Computed values

K2NaTlO3 (space group P21/c) / DFT-r2SCAN / net magnetization: 0.00 μ_B/atom
FeMo3B3 (space group No. 63) / DFT-r2SCAN / computed energy gap: 0.00 eV